First-principles data

We ran DFT-PBEsol on BaCdPb (No. 194) and found that its lowest Γ-point phonon frequency excluding acoustic modes (imaginary reported as negative) is -52.23 cm⁻¹.